Simulation summary

According to DFT-r2SCAN, Y4Mg3Bi (R-3m, rhombohedral) has a reflectance at 450 nm of 52 %, a reflectance at 550 nm of 53 %, a reflectance at 633 nm of 58 % and a reflectance at 650 nm of 59 %.

At the DFT-r2SCAN level, GdC6N9 (Cmcm, orthorhombic) shows a site-projected magnetic moment of Gd of 6.91 μ_B.

At the rVV10 level, CoBr3 (C2/m, monoclinic) (keeping the RhBr3 lattice) shows a softest optical mode frequency at q = 0 (negative if unstable) of 70.75 cm⁻¹.

According to MACE-MPA-0 (machine-learned potential), InSnPS6 (R3, rhombohedral) has a softest optical mode frequency at q = 0 (negative if unstable) of 90.79 cm⁻¹.